DFT results

With DFT (r2SCAN), we obtain for K3EuV2O8 (potassium europium vanadium oxide) (space group P21/m, No. 11) an rms vibrational amplitude of potassium along a single axis at T = 298 K of 0.139 Å, an rms vibrational amplitude of europium along a single axis at T = 298 K of 0.091 Å, an rms vibrational amplitude of vanadium along a single axis at T = 298 K of 0.085 Å and an rms vibrational amplitude of oxygen along a single axis at T = 298 K of 0.139 Å.

With r²SCAN+U, we obtain for CoF2 (space group Pnma) an energy above hull (E_hull) of 42 meV atom⁻¹ and a density ρ of 4.46 g/cc. In the lab, CoF2 (P42/mnm) shows a density of 4.46 g/cm³ (298 K).

With DFT (r2SCAN), we obtain for V6PdAs (space group Pm-3) a local magnetic moment on V of 0.35 Bohr magnetons and a local magnetic moment on Pd of 0.17 Bohr magnetons.

With DFT (r2SCAN), we obtain for K3(B12H12)Br (space group R-3m) an ω_max of 2627 cm-1, a phonon band center of 915 cm-1, a T_D derived from the average phonon frequency of 1755 K, a maximum phonon gap width Δω_max of 1438 cm-1, a zero-point vibrational energy of 170.1 meV atom⁻¹ and a heat capacity per unit mass at constant volume and 298 K of 0.869 J/g·K.

With r²SCAN, against HSE06's band edges, we obtain for an interstitial H atom in CuZn2GaTe4 (copper zinc gallium telluride) (space group I-42m, No. 121) a donor ionisation energy (E_C − E_D) of 0.89 eV, an acceptor transition level relative to the valence band maximum of 0.80 eV, a deepest defect level measured from the nearest band edge of 0.80 eV and a formation energy of H_i⁺ at the VBM of 1.25 eV.

With DFT (r2SCAN), we obtain for CuInZrSe2S (space group Cmcm) a linear pressure coefficient of E_g of -153 meV/GPa, a computed band gap volume deformation potential of 5.94 eV, a computed slope of the minimum direct gap vs. ln(V/V_0) of 5.94 eV and a hydrostatic bulk modulus of 38.8 GPa.

With r²SCAN+rVV10 with HSE06 band edges, we obtain for the Pt(110) [Fm-3m]/NdRhO3(100) [Pnma] interface (remark: this method failed a lab check: a barrier's change between two metals on one substrate; 4f levels left out) a Schottky barrier height for electrons of 1.22 eV and a Schottky barrier height for holes of 1.04 eV.

Calculations on La3Ag2Al intermetallic (space group P-3m1, No. 164) with PET-OMAD-S (machine-learned potential) (remark: without LO-TO splitting) yield a top zone-centre optical mode of 199 cm-1.

Calculations on τ-MnAl (space group P4/mmm) (+1% uniaxial strain along [100]) with DFT-LDA yield a density of states within about 0.2 eV of the Fermi energy of 0.671 states/eV per atom, an avg. Fermi velocity v_F of 3.962 10⁵ m/s, a spin polarization near E_F of -41.07 %, a largest on-site spin moment of 1.941 Bohr magnetons, a total energy per atom referenced to zero strain of 1.111 meV atom⁻¹ and a uniaxial stress (tension positive) of 1.251 GPa. Experimentally, unstrained MnAl (τ, P4/mmm) has an ordered moment of 1.94 μB (for Mn).

Calculations on FeSbSe (space group P21/c) with DFT (r2SCAN) yield an electron occupation of the 3d subshell per iron atom of 7.1, a band center ε_3d − E_VBM of occupied Fe states of -1.27 eV, an electron occupation of the 5s subshell per antimony atom of 1.7, a band center ε_5s − E_VBM of occupied Sb states of -9.08 eV, an electron occupation of the 5p subshell per antimony atom of 3.2 and a band center ε_5p − E_VBM of occupied Sb states of -3.13 eV.

With r²SCAN+rVV10, we obtain for C7H8AgN3O4 (space group P-1, No. 2) an electron occupation of the 4d subshell per silver atom of 9.8, a band center ε_4d − E_VBM of occupied Ag states of -1.91 eV, an electron occupation of the 2p subshell per carbon atom of 2.8, a band center ε_2p − E_VBM of occupied C states of -5.30 eV, an electron occupation of the 2p subshell per oxygen atom of 4.5 and a band center ε_2p − E_VBM of occupied O states of -3.93 eV.

With DFT (r2SCAN), we obtain for Zr2Rh3In2 intermetallic (space group R-3m, No. 166) a perceptual lightness L* of 75, a colour parameter a* of 0.00, a colour coordinate b* of 7 and a chroma in the CIE L*a*b* colour space of 7.